DFT results

Q: What does r2SCAN give for Sn4As3 (space group R-3m)?
A: The plasma energy in r2SCAN is 4.96 eV, the resistivity at 300 K of a square wire 8 nm wide in r2SCAN is 37.2 μΩ cm, the phonon-limited resistivity at 77 K by Ziman's formula in r2SCAN is 4.63 μΩ cm, the rise of the phonon-limited resistivity with temperature at 300 K in r2SCAN is 0.349 % per K, the Drude lifetime of the electrons at 300 K in r2SCAN is 8.2 fs and the ratio of the highest to the lowest resistivity by direction is 2.05.

Task: estimate the PBEsol result for rutile (O₂Ti) (remark: doubtful).
Answer: static dielectric constant 441.3
In the lab, it shows a static permittivity of 96 (rutile).